Computed values

compound, symmetry, theory, result
Rh7In3, "C2/m, no. 12", DFT-PBEsol, cell volume V (Z = 2) 303.5 Å³
BaAg2P2, "I4/mmm, no. 139", DFT (r2SCAN), cell volume V (Z = 2) 213.8 Å³
Li4Ca3O5, "R-3m, no. 166", BEEF-vdW, cell volume V (hexagonal axes) 410.8 Å³; number of formula units Z 3
Sr2LaTaO6, "C2/m, no. 12", SevenNet-0 (machine-learned potential), cell volume V (Z = 2) 310.3 Å³